Simulation summary

Calculations on SiPN3 in Cc with r²SCAN yield an rms vibrational amplitude of silicon along a single axis at T = 0 K of 0.039 Å, an rms vibrational amplitude of phosphorus along a single axis at T = 0 K of 0.037 Å and an rms vibrational amplitude of nitrogen along a single axis at T = 0 K of 0.051 Å.

Calculations on tetragonal cuprous sulfide with r²SCAN yield an rms vibrational amplitude of copper along a single axis at T = 0 K of 0.051 Å and an rms vibrational amplitude of sulfur along a single axis at T = 0 K of 0.051 Å.

Calculations on Sr2FeAl3O8 in P21 with r2SCAN+U yield an rms vibrational amplitude of strontium along a single axis at T = 0 K of 0.043 Å, an rms vibrational amplitude of iron along a single axis at T = 0 K of 0.040 Å, an rms vibrational amplitude of aluminum along a single axis at T = 0 K of 0.044 Å and an rms vibrational amplitude of oxygen along a single axis at T = 0 K of 0.060 Å.

Calculations on cubic beryllium nitride with r²SCAN yield an rms vibrational amplitude of beryllium along a single axis at T = 0 K of 0.058 Å and an rms vibrational amplitude of nitrogen along a single axis at T = 0 K of 0.046 Å.

With r²SCAN, we obtain for cubic Zr3Pd3Sb4 in I-43d an rms vibrational amplitude of zirconium along a single axis at T = 0 K of 0.040 Å, an rms vibrational amplitude of palladium along a single axis at T = 0 K of 0.037 Å and an rms vibrational amplitude of antimony along a single axis at T = 0 K of 0.036 Å.

With r2SCAN+U, we obtain for orthorhombic SrCaCrF7 in Pnma an rms vibrational amplitude of strontium along a single axis at T = 0 K of 0.042 Å, an rms vibrational amplitude of calcium along a single axis at T = 0 K of 0.048 Å, an rms vibrational amplitude of chromium along a single axis at T = 0 K of 0.039 Å and an rms vibrational amplitude of fluorine along a single axis at T = 0 K of 0.067 Å.

Calculations on monoclinic In2PaBr6 in P2_1/c with r2SCAN+rVV10 yield an rms vibrational amplitude of indium along a single axis at T = 0 K of 0.063 Å, an rms vibrational amplitude of protactinium along a single axis at T = 0 K of 0.039 Å and an rms vibrational amplitude of bromine along a single axis at T = 0 K of 0.060 Å.

With r²SCAN, we obtain for monoclinic Ag2TeO5 in Cc an rms vibrational amplitude of silver along a single axis at T = 0 K of 0.042 Å, an rms vibrational amplitude of tellurium along a single axis at T = 0 K of 0.030 Å and an rms vibrational amplitude of oxygen along a single axis at T = 0 K of 0.060 Å.

With r²SCAN, we obtain for triclinic AuIn3O6 in P-1 an rms vibrational amplitude of gold along a single axis at T = 0 K of 0.027 Å, an rms vibrational amplitude of indium along a single axis at T = 0 K of 0.033 Å and an rms vibrational amplitude of oxygen along a single axis at T = 0 K of 0.054 Å.

With r²SCAN, we obtain for orthorhombic NaEuAsS4 in Ama2 an rms vibrational amplitude of sodium along a single axis at T = 0 K of 0.086 Å, an rms vibrational amplitude of europium along a single axis at T = 0 K of 0.043 Å, an rms vibrational amplitude of arsenic along a single axis at T = 0 K of 0.042 Å and an rms vibrational amplitude of sulfur along a single axis at T = 0 K of 0.059 Å.

Calculations on α-Cs2MoO4 in Pnma with r²SCAN yield an rms vibrational amplitude of cesium along a single axis at T = 0 K of 0.051 Å, an rms vibrational amplitude of molybdenum along a single axis at T = 0 K of 0.043 Å and an rms vibrational amplitude of oxygen along a single axis at T = 0 K of 0.083 Å.

With r²SCAN, we obtain for monoclinic NdHo3S6 in P2_1/m an rms vibrational amplitude of neodymium along a single axis at T = 0 K of 0.035 Å, an rms vibrational amplitude of holmium along a single axis at T = 0 K of 0.034 Å and an rms vibrational amplitude of sulfur along a single axis at T = 0 K of 0.050 Å.

Calculations on cubic ordered Mg0.75Zn0.25Se in P-43m with r2SCAN+rVV10 yield an rms vibrational amplitude of magnesium along a single axis at T = 0 K of 0.060 Å, an rms vibrational amplitude of zinc along a single axis at T = 0 K of 0.050 Å and an rms vibrational amplitude of selenium along a single axis at T = 0 K of 0.045 Å.

Calculations on rhombohedral double perovskite lanthanum nickel manganite with r2SCAN+U yield an rms vibrational amplitude of lanthanum along a single axis at T = 0 K of 0.034 Å, an rms vibrational amplitude of nickel along a single axis at T = 0 K of 0.036 Å, an rms vibrational amplitude of manganese along a single axis at T = 0 K of 0.033 Å and an rms vibrational amplitude of oxygen along a single axis at T = 0 K of 0.059 Å.

Calculations on monoclinic Ba2Bi2O5 in P2_1/c with r²SCAN yield an rms vibrational amplitude of barium along a single axis at T = 0 K of 0.040 Å, an rms vibrational amplitude of bismuth along a single axis at T = 0 K of 0.033 Å and an rms vibrational amplitude of oxygen along a single axis at T = 0 K of 0.068 Å.

Calculations on ThCr2Si2-type LaCo2P2 in I4/mmm with r²SCAN yield an rms vibrational amplitude of lanthanum along a single axis at T = 0 K of 0.035 Å, an rms vibrational amplitude of cobalt along a single axis at T = 0 K of 0.041 Å and an rms vibrational amplitude of phosphorus along a single axis at T = 0 K of 0.046 Å.